DFT results

Formula  Space group  Theory  Result
PdPtAu  P4/nmm  r²SCAN  magnetic moment per formula unit 0.00 μB
Rb2SbF5  Cmcm  HSE06  net magnetic moment 0.00 μB per formula unit
KMnSb  P4/nmm  r²SCAN  net moment per formula unit 0.00 μB
Cu3HgZn2GaSiTe8  P-4  HSE06  magnetic moment 0.00 μB per formula unit